Computed values

monoclinic HfO2, Zr hopping between interstitial positions, q=+2 | r2SCAN meta-GGA (remark: this method missed its lab check) | [1 0 1] migration barrier: 2.36 eV
hexagonal BN (space group #194), O hopping between interstitial positions, q=0 | r2SCAN meta-GGA | migration barrier within the (0 0 1) plane: 0.59 eV | upper bound for the barrier height of long-range 3-D migration: 1.96 eV